Simulation summary

Calculations on Ge₄SiC in P3m1 with DFT (PBEsol) yield a unit cell volume of 110.1 Å³ and a number of formula units Z of 1. With DFT (PBE), we obtain for rhenium molybdenum oxide (ReMoO₆) in P4/nmm a conventional cell volume (Z = 2) of 220.6 Å³. With DFT (PBEsol), we obtain for MgI2 in I-42d a unit cell volume of 488.8 Å³ and a number of atoms in the cell of 12. With optB88-vdW, we obtain for TaWSSe₃ in P3m1 a conventional cell volume of 128.5 Å³ and a number of atoms in the cell of 6. With MACE-MPA-0 (machine-learned potential), we obtain for Hf₂SnBi₃ intermetallic in P-4m2 a volume of the unit cell of 156.3 Å³ and a number of formula units Z of 1. Calculations on AlBNAs in P-6m2 with r2SCAN+D3(BJ) yield a volume of the conventional unit cell (4 atoms) of 62.84 Å³ and a volume per atom of 15.71 Å³. With r2SCAN meta-GGA, we obtain for Au6Sb3Te2Se in Cm a unit-cell volume of 562.3 Å³, a number of formula units Z of 2 and a volume per atom of 23.43 Å³. Calculations on ScCrRh₄In₂ intermetallic in P4/mmm with r2SCAN meta-GGA yield a unit cell volume of 126.1 Å³ and a number of formula units Z of 1. With PET-OMat-S (machine-learned potential), we obtain for palladium platinum antimonide (PdPt₂Sb₂) in R-3m a unit-cell volume (hexagonal axes) of 306.4 Å³ and a number of atoms in the cell of 15. Calculations on copper magnesium sulfide (Cu₂Mg₇S₈) in P-3m1 with r2SCAN meta-GGA yield a volume of the conventional unit cell of 290.2 Å³ and a number of formula units Z of 1. Calculations on Nb₅Ta₄Co intermetallic in P4/mmm with r2SCAN meta-GGA yield a conventional cell volume (10 atoms) of 172.3 Å³. Calculations on Ti3Ga2 in P4/mbm with HSE06 hybrid DFT yield a unit cell volume of 161.7 Å³ and a number of atoms in the cell of 10. Calculations on K2BrI in R-3m with BEEF-vdW yield a unit cell volume (hexagonal axes) of 516.1 Å³, a number of formula units Z of 3 and a volume per atom of 43.01 Å³. Calculations on cesium lanthanum iron oxide (CsLaFeO₃) in P6₃/mmc with r2SCAN+U yield a unit cell volume of 238.0 Å³ and a number of atoms in the cell of 12. With DFT (PBEsol), we obtain for FeRu intermetallic in C2/m a cell volume (8 atoms) of 93.44 Å³. With DFT-LDA, we obtain for Ag₃AuSn₂ intermetallic in P-3m1 a unit cell volume of 113.9 Å³ and a number of atoms in the cell of 6.